GFN1-xTB (tight binding) gives Sn2Si3 [R-3m, rhombohedral] a unit cell volume (hexagonal axes, 30 atoms) of 782.2 Å³ and a volume per atom of 26.07 Å³. DFT-r2SCAN gives Cu2AlBS4 [I-4, tetragonal] a unit cell volume of 258.4 Å³ and a number of formula units Z of 2. DFT-HSE06 gives Li3AgGa2Al3 [P-62m, hexagonal] a unit cell volume (9 atoms) of 145.4 Å³. DFT-PBEsol predicts that Be3Cd2Zn2Te7 [R3m, rhombohedral] has a unit cell volume (hexagonal axes, Z = 3) of 1136 Å³ and a volume per atom of 27.06 Å³. DFT-r2SCAN gives Sn2SiGeO8 [Pmmm, orthorhombic] a unit cell volume (12 atoms) of 125.2 Å³. PBE+D3(BJ) predicts that Al2B2N2AsP [Pmm2, orthorhombic] has a unit cell volume (Z = 1) of 115.9 Å³. rVV10 gives ZrSeTe [P21/m] a unit cell volume (6 atoms) of 175.3 Å³. DFT-r2SCAN predicts that ZrTiNSe [P-6m2, hexagonal] has a unit cell volume of 116.6 Å³ and a number of atoms in the cell of 8.